Simulation summary

AuI in P4₂/ncm | vdW-DF2 (remark: it relaxed far from the starting structure) | unit cell volume (Z = 4): 321.3 Å³
HfZr2TiTe8 in P2/m | optB88-vdW | cell volume: 359.7 Å³ | number of formula units Z: 1
LaCu₂Al₂ in I4/mmm | r²SCAN | conventional cell volume (10 atoms): 189.6 Å³
Cs2PtC2 in P-3m1 | HSE | volume of the conventional unit cell (Z = 1): 147.8 Å³
LaMgGa₂Al in I4̄m2 | r2SCAN+D3(BJ) | volume of the unit cell (Z = 2): 209.6 Å³ | volume per atom: 20.96 Å³
Na2Cu(SO4)2·2H2O in P21/c | r2SCAN+U | volume of the conventional unit cell: 380.4 Å³ | number of atoms in the cell: 38
Ge₅SnN₈ in F4̄3m | GGA-PBE | conventional cell volume: 607.3 Å³ | number of formula units Z: 4
CaGe3S4 in Pm | BEEF-vdW | volume of the conventional unit cell: 183.2 Å³ | number of formula units Z: 1 | volume per atom: 22.90 Å³
YTeBr in Pnma | r2SCAN+rVV10 | cell volume V: 378.2 Å³ | number of formula units Z: 4 | volume per atom: 31.52 Å³
As₂O₃ in R3m | r2SCAN+rVV10 | cell volume V (hexagonal axes): 267.9 Å³ | number of formula units Z: 3 | volume per atom: 17.86 Å³
Sn₂PbSi in R3m | GGA-PBEsol | unit cell volume (hexagonal axes, 12 atoms): 387.6 Å³
Mg₂Ag₉Al₄ in P3̄m1 | r²SCAN | unit cell volume (Z = 1): 255.5 Å³ | volume per atom: 17.03 Å³
CeVAsO in P4/nmm | r²SCAN | cell volume: 136.8 Å³ | number of atoms in the cell: 8 | volume per atom: 17.10 Å³
Cu₃AsTe₂Se₂ in C2 | HSE03 | unit cell volume: 386.2 Å³ | number of atoms in the cell: 16 | volume per atom: 24.14 Å³
NiS in Fm-3m | r²SCAN | conventional cell volume (Z = 32): 1069 Å³ | volume per atom: 16.71 Å³
Al2GeSe in Pmmm | SevenNet-0 (machine-learned potential) (remark: doubtful) | volume of the conventional unit cell (4 atoms): 74.00 Å³ | volume per atom: 18.50 Å³
Ba₂MnFeO₆ in P4/mmm | SevenNet-0 (machine-learned potential) | conventional cell volume: 130.6 Å³ | number of atoms in the cell: 10
La₁₆AuIn₁₅O₄₈ in P1̄ | r2SCANh | cell volume V: 1120 Å³ | number of atoms in the cell: 80
Cu₂GeSSe₂ in Cm | r²SCAN | cell volume (Z = 2): 245.4 Å³
LiCoRuO4 in P4122 | r2SCAN+U | unit cell volume (28 atoms): 293.2 Å³ | volume per atom: 10.47 Å³
Rb₃MnCl₅ in I4/mcm | HISS | cell volume: 1145 Å³ | number of atoms in the cell: 36
IrMo4Al5 in P4/mmm | PET-OMat-S (machine-learned potential) | volume of the unit cell (Z = 1): 151.1 Å³
KRhTe₂ in P3̄m1 | r²SCAN | unit cell volume (4 atoms): 113.1 Å³ | volume per atom: 28.26 Å³
Hf₂TiO₅ in Cmc2₁ | GGA-PBEsol | unit cell volume (32 atoms): 423.5 Å³
YAl3C3 in R3m | r2SCAN+rVV10 | volume of the conventional unit cell (hexagonal axes): 263.1 Å³ | number of formula units Z: 3 | volume per atom: 12.53 Å³
K2IrF6 in P-3m1 | GGA-PBE | cell volume V (9 atoms): 143.6 Å³
Nb₅Cr in Cmmm | MACE-MPA-0 (machine-learned potential) | conventional cell volume: 205.1 Å³ | number of formula units Z: 2
Ga₄AlP₂As₃ in Imm2 | GGA-PBEsol | volume of the conventional unit cell: 433.8 Å³ | number of atoms in the cell: 20
RbZr₅ON₅ in P2₁/m | r²SCAN | unit cell volume: 319.0 Å³ | number of formula units Z: 2
NiRh2Al4 in R-3m | r²SCAN | unit cell volume (hexagonal axes): 297.2 Å³ | number of formula units Z: 3 | volume per atom: 14.15 Å³
chalcopyrite AgAlS₂ | r²SCAN | unit cell volume (Z = 4): 338.6 Å³
BiAs in R3m | r2SCAN+rVV10 | unit cell volume (hexagonal axes): 167.9 Å³ | number of formula units Z: 3